Calculated properties

Compound, Symmetry, Method, Result
monoclinic Y4AsP2S, "P2/m, monoclinic", DFT (r2SCAN), Fermi-level DOS projected onto Y 4d orbitals (per eV per Y atom) 0.32; Fermi-level DOS projected onto As 4s orbitals (per eV per As atom) 0.001; Fermi-level DOS projected onto As 4p orbitals (per eV per As atom) 0.072; Fermi-level DOS projected onto P 3p orbitals (per eV per P atom) 0.059; Fermi-level DOS projected onto S 3p orbitals (per eV per S atom) 0.046
monoclinic Sc2Fe2B2C, "C2/m, monoclinic", DFT (r2SCAN), Fermi-level DOS projected onto Sc 3d orbitals (per eV per Sc atom) 0.44; Fermi-level DOS projected onto Fe 3d orbitals (per eV per Fe atom) 0.67; Fermi-level DOS projected onto B 2p orbitals (per eV per B atom) 0.13; Fermi-level DOS projected onto C 2p orbitals (per eV per C atom) 0.13